{"compound": "CsErZnSe3", "space_group": "Cmcm", "system": "(010) surface", "method": "DFT (r2SCAN)", "γ_surf [J/m2]": 0.24}
{"compound": "ZrMnPt2", "space_group": "I4/mmm", "system": "(100) surface, film thickness 6.0 Å", "method": "mBEEF", "remark": "doubtful: it includes the strain energy of another functional's geometry", "γ_surf [J/m2]": 1.75}
{"compound": "TbPdGa2", "space_group": "Cmcm", "system": "(010) surface, outermost layer Tb, subsurface 2 Ga", "method": "DFT (r2SCAN)", "γ_surf [J/m2]": 1.21}
{"compound": "La2Cu2Al", "space_group": "P4/mbm", "system": "(210) surface", "method": "r2SCAN+rVV10", "γ_surf [J/m2]": 1.21}
{"compound": "YRh3Si2", "space_group": "Imma", "system": "(101) surface, outermost layer a half layer of Rh, subsurface 2 Si", "method": "DFT (r2SCAN)", "γ_surf [J/m2]": 1.91}
{"compound": "ordered W0.5Mo0.5O3", "space_group": "P2_1", "system": "(102) surface", "method": "r2SCAN+U", "γ_surf [J/m2]": 0.43}
{"compound": "SnPo", "space_group": "Fm-3m", "system": "(210) surface", "method": "r2SCAN+rVV10", "γ_surf [J/m2]": 0.38}
{"compound": "BaCaNi4Ge2", "space_group": "P-6m2", "system": "(11-20) surface, 10.2 Å film", "method": "HSE12s", "remark": "doubtful: it includes the strain energy of another functional's geometry", "γ_surf [J/m2]": 1.11}
{"compound": "Mg5Zn2O7", "space_group": "C2/m", "system": "(010) surface", "method": "DFT (r2SCAN)", "γ_surf [J/m2]": 1.02}
{"compound": "CoAl2O4", "space_group": "Fd-3m", "system": "(311) surface", "method": "DFT (r2SCAN)", "remark": "may be polar", "γ_surf [J/m2]": 1.93}
{"compound": "Hf5ZrN6", "space_group": "C2/m", "system": "(201) surface", "method": "DFT (r2SCAN)", "γ_surf [J/m2]": 1.98}
{"compound": "La2SiON2Cl2", "space_group": "I-4", "system": "(101) surface", "method": "DFT (r2SCAN)", "γ_surf [J/m2]": 0.66}